Computed values

* Ba$_3$Nb$_4$O$_{12}$ in Im-3m, #229: derived from the RPA on formation and cohesion (on r²SCAN's orbitals) formation energy per oxygen atom in the random phase approximation -4.79 eV